Within r²SCAN+rVV10, LiTlCeBr6 (P-31c) is found to have an electric field gradient Vzz at Li of -0.008 ×10²¹ V/m², a quadrupole asymmetry parameter for lithium of 0.00, an absolute value of eQV_zz/h at the lithium nucleus of 0.0081 MHz, a highest Li NQR frequency of 0.004 MHz, an electric field gradient Vzz at Tl of -0.74 ×10²¹ V/m² and a quadrupole asymmetry parameter for thallium of 0.00. Within r2SCAN, SrCuZn (P-6m2) is found to have an elastic constant C11 of 76.1 GPa, an elastic constant C12 of 43.7 GPa, an elastic constant C13 of 30.6 GPa, an elastic constant C33 of 52.4 GPa and an elastic constant C44 of 16.0 GPa.